DFT (r2SCAN) gives PuRb3F6 (P2_1/c, monoclinic) a volume of the conventional unit cell of 437.4 Å³ and a number of atoms in the cell of 20.
DFT (LDA) gives Cu3Ag (C2/m, monoclinic) a volume of the conventional unit cell of 97.85 Å³ and a number of formula units Z of 2.